PBEsol run on Cs₂K₂Zn₄Sb₃P (Cm), +0.8% axial strain in the [001] direction (remark: doubtful: the gap is so narrow that the bands may be crossed or inverted) finished: calculated smallest direct gap = 0.037 eV